{"formula": "Li₂CaCrO₄ (lithium calcium chromium oxide)", "sg": "I4̄2m", "xc": "HSE06", "theoretical smallest valence-to-conduction band separation at the same k-point [eV]": 4.16}
{"formula": "ScIrCoB₂ (scandium iridium cobalt boride)", "sg": "I4̄m2", "xc": "HSE06", "bulk modulus K [GPa]": 197}
{"formula": "Ti5Rh6Zn", "sg": "Immm", "xc": "r2SCAN", "stiffness matrix element C44 [GPa]": 67.1, "stiffness matrix element C55 [GPa]": 98.7, "stiffness matrix element C66 [GPa]": 73.8}
{"formula": "Ag₂GaBO₄", "sg": "I4̄", "xc": "PBEsol+D3", "atomic volume [Å^3/atom]": 11.1}